{"compound": "gallium triiodide", "space_group": "P2_1/c", "method": "r2SCAN+rVV10", "VB1–VB2 splitting [eV]": 0.00}
{"compound": "C11H10O2", "space_group": "P-1", "method": "r2SCAN+rVV10", "VB1–VB2 splitting [eV]": 0.61}
{"compound": "CaNb2S4", "space_group": "Pbcm", "method": "r²SCAN", "VB1–VB2 splitting [eV]": 0.51}
{"compound": "LiNaPdSe2", "space_group": "Cmc2_1", "method": "r²SCAN", "VB1–VB2 splitting [eV]": 0.08}
{"compound": "ordered Sr2MgW0.2Mo0.8O6", "space_group": "P-1", "method": "r²SCAN", "VB1–VB2 splitting [eV]": 0.00}
{"compound": "Ag5Ba2Se6Y", "space_group": "C2/m", "method": "r2SCAN+rVV10", "VB1–VB2 splitting [eV]": 0.25}
{"compound": "HNa3O8S2", "space_group": "P2_1/c", "method": "r²SCAN", "VB1–VB2 splitting [eV]": 0.00}
{"compound": "barium magnesium pyrophosphate", "space_group": "P2_1/c", "method": "r²SCAN", "VB1–VB2 splitting [eV]": 0.00}
{"compound": "Cu2CdSnSeS3", "space_group": "Cm", "method": "r²SCAN", "VB1–VB2 splitting [eV]": 0.00}
{"compound": "Ag3P2Rb3", "space_group": "R-3m", "method": "r2SCAN+rVV10", "VB1–VB2 splitting [eV]": 0.00}
{"compound": "Be2F5Fr", "space_group": "C2", "method": "r²SCAN", "VB1–VB2 splitting [eV]": 0.01}
{"compound": "Cl6KNa2Tl3", "space_group": "C2/m", "method": "r2SCAN+rVV10", "VB1–VB2 splitting [eV]": 0.19}
{"compound": "Ga23N5O27", "space_group": "P1", "method": "r²SCAN", "VB1–VB2 splitting [eV]": 0.35}
{"compound": "BiCd2I", "space_group": "I-42d", "method": "r2SCAN+rVV10", "VB1–VB2 splitting [eV]": 0.00}
{"compound": "F8Fr2Zn3", "space_group": "C2/m", "method": "r²SCAN", "VB1–VB2 splitting [eV]": 0.25}
{"compound": "KVO2(IO3)2·H2O", "space_group": "P2_12_12_1", "method": "r²SCAN", "VB1–VB2 splitting [eV]": 0.00}
{"compound": "ordered Rb0.5K0.5ClF", "space_group": "I4mm", "method": "r²SCAN", "VB1–VB2 splitting [eV]": 0.00}
{"compound": "C15H12FN3O2", "space_group": "P-1", "method": "r2SCAN+rVV10", "VB1–VB2 splitting [eV]": 0.09}
{"compound": "distrontium cerate", "space_group": "Pbam", "method": "r²SCAN", "VB1–VB2 splitting [eV]": 0.01}
{"compound": "C18H12N2O2", "space_group": "P-1", "method": "r2SCAN+rVV10", "VB1–VB2 splitting [eV]": 1.50}
{"compound": "gallium sesquisulfide", "space_group": "Cm", "method": "r2SCAN+rVV10", "VB1–VB2 splitting [eV]": 0.07}
{"compound": "O13P3RhSi2", "space_group": "P321", "method": "r²SCAN", "VB1–VB2 splitting [eV]": 0.08}
{"compound": "B2CdO6Pb", "space_group": "R-3", "method": "r²SCAN", "VB1–VB2 splitting [eV]": 0.35}
{"compound": "Ag2Cs2Te4Zr", "space_group": "C222", "method": "r2SCAN+rVV10", "VB1–VB2 splitting [eV]": 0.48}